First-principles data

We ran DFT-r2SCAN on TiFePtNi (space group P4mm) and found that its unit cell volume (4 atoms) is 54.38 Å³. When inverse Heusler Mn2CuSi is calculated with OFR2 (remark: doubtful), the unit cell volume (16 atoms) is 182.1 Å³.